At the r2SCAN meta-GGA level, F 1s core electrons in sellaite (MgF2) (reference: LiF, in space group 225) shows a core-level shift of 0.50 eV, an initial-state shift of 0.37 eV and a final-state part of the XPS binding energy shift of 0.14 eV.